Mg on Cu's site in Cu3VTe3S (R3m) (in the growth that favours it most) was studied in r2SCAN with HSE06 band edges (remark: further charges may be stable), where its formation energy ΔE$_{f}$ with the Fermi level at the center of the bandgap equals 1.59 eV. Substitutional F on the Se site in monoclinic Al$_{2}$Cu$_{3}$GaSe$_{6}$ (C2) (site 4c at 0.25 0.38 0.0, in the growth that favours it most) was studied in r2SCAN with HSE06 band edges (remark: further charges may be stable), where its formation energy ΔE$_{f}$ with the Fermi level at the center of the bandgap equals 2.31 eV. Zn on the Ba site in tetragonal Ba$_{2}$N$_{2}$Zn (I4/mmm) (in the growth that favours it most) was studied in r2SCAN with HSE06 band edges, where its formation energy ΔE$_{f}$ with the Fermi level at the center of the bandgap equals 2.27 eV. Cr on Ge's site in Ca4GeP4 (P42/nmc) (in the growth that favours it most) was studied in r2SCAN with HSE06 band edges (remark: further charges may be stable), where its formation energy ΔE$_{f}$ with the Fermi level at the center of the bandgap equals 0.17 eV. Within r2SCAN with HSE06 band edges, S on Te's site in Cu2ZnSiTe2S2 (C2) (in the growth that favours it most) is found to have a formation energy ΔE$_{f}$ with the Fermi level at the center of the bandgap of 0.16 eV. Interstitial C in wurtzite CSi (in the growth that favours it most) was studied in r2SCAN with HSE06 band edges, where its formation energy ΔE$_{f}$ with the Fermi level at the center of the bandgap equals 6.34 eV. O vacancy in Zn3O(SO4)2 (P21/m) (site 2e at 0.98 0.25 0.51, in the growth that favours it most) was studied in r2SCAN with HSE06 band edges (remark: further charges may be stable), where its formation energy ΔE$_{f}$ with the Fermi level at the center of the bandgap equals 0.97 eV. Y on La's site in orthorhombic LaYO3 (Pnma) (in the growth that favours it most) was studied in r2SCAN with HSE06 band edges (remark: further charges may be stable), where its formation energy ΔE$_{f}$ with the Fermi level at the center of the bandgap equals 0.52 eV. Within r2SCAN with HSE06 band edges, substitutional Cl on the O site in orthorhombic O$_{3}$SnSr (Imma) (site 8g at 0.25 0.04 0.25, in the growth that favours it most) (remark: further charges may be stable; The perfect crystal gains by a distortion that a defect or a carrier set off in another calculation, so it is probably unstable at 0 K, and these numbers are for the undistorted form) is found to have a formation energy ΔE$_{f}$ with the Fermi level at the center of the bandgap of 1.60 eV. A vacancy on the As sublattice in orthorhombic AsMgPSn (I2$_{1}$2$_{1}$2$_{1}$) (in the growth that favours it most) was studied in r2SCAN+rVV10 with HSE06 band edges, where its formation energy ΔE$_{f}$ with the Fermi level at the center of the bandgap equals 1.87 eV. Within r2SCAN with HSE06 band edges, a vacancy on the Ba sublattice in cubic Ba$_{2}$O$_{6}$SnTi (Fm-3m) (in the growth that favours it most) is found to have a formation energy ΔE$_{f}$ with the Fermi level at the center of the bandgap of 1.26 eV. Within r2SCAN with HSE06 band edges, a vacancy on the Cd sublattice in tetragonal Cd$_{2}$GeP$_{4}$Si (I-4) (site 2c at 0 0.5 0.25, in the growth that favours it most) (remark: further charges may be stable) is found to have a formation energy ΔE$_{f}$ with the Fermi level at the center of the bandgap of 1.42 eV.